DFT results

Cl6 K4 Ra1 [Cmcm, #63]
functional: r2SCAN+rVV10
calculated spin-orbit-corrected direct band-gap energy: 5.57 eV

CaNi2AsP [I4mm]
functional: r²SCAN
Im ε_inter at ħω = 0.5 eV: 43
Im ε_inter at ħω = 0.75 eV: 27
Im ε_inter at ħω = 1 eV: 15
Im ε_inter at ħω = 1.25 eV: 14
Im ε_inter at ħω = 1.5 eV: 19
Im ε_inter at ħω = 2 eV: 11